DFT results

FeCo$_{5}$Ge$_{3}$ in P6$_{3}$/mcm | EV93 | density of states within about 0.4 eV of the Fermi energy: 0.940 states/eV per atom | spin polarization near the Fermi level: -30.56 % | highest spin magnetic moment among all atomic sites: 2.517 μ_B
Sr$_{2}$NiIrO$_{6}$ in P2$_{1}$/c | r2SCAN+U | asymptotic Curie temperature: -46 K
Ca$_{2}$MgMnSe$_{4}$ in P2/m | r2SCAN meta-GGA | calcium phonon band centre: 180 cm⁻¹ | magnesium phonon band centre: 189 cm⁻¹ | manganese phonon band centre: 117 cm⁻¹ | selenium phonon band centre: 130 cm⁻¹
β-ZrMo$_{2}$O$_{8}$, -1% uniaxial strain along [100] | DFT (PBEsol) | frequency of the lowest Γ-point optical mode (negative values denote imaginary frequencies): 65.95 cm⁻¹ | average electronic part of the relative permittivity: 4.932 | long-wavelength index of refraction (isotropic average): 2.221